AuPdPtLa (Pmmm) by DFT (PBEsol) -> DOS within ~0.2 eV of EF 0.250 states/eV per atom, mean carrier speed at the Fermi energy 5.023 10⁵ m/s, Voigt–Reuss–Hill shear modulus 33.44 GPa, Young's modulus E in the Hill approximation 92.77 GPa, orientationally averaged unscreened plasma frequency 3.656 eV, direction-averaged resistivity scaling figure of merit (ρ0λ) 27.54 10⁻¹⁶ Ω m²
HfTi2N (Cmmm) by PET-OMat-S (machine-learned potential) -> atomic volume 14.9 Å^3/atom
TaRbOIBr3 (P1) by r2SCAN+D3(BJ) -> crystallographic density Dx 5.107 g/cc, average nearest-neighbour interatomic distance 2.493 Å, lattice parameter a 3.939 Å, lattice parameter b 7.220 Å, c 8.017 Å, mean Br NN distance 2.558 Å
IrPSe (Pmn21) by DFT (r2SCAN) -> principal EFG component Vzz at the P site 10.4 ×10²¹ V/m², asymmetry parameter of the electric field gradient at P 0.05, principal EFG component Vzz at the Se site 15.9 ×10²¹ V/m², asymmetry parameter of the electric field gradient at Se 0.94